First-principles data

r²SCAN run on Rh₃MnS₄ (P4̄3m) finished: volume of the unit cell (8 atoms) = 156.2 Å³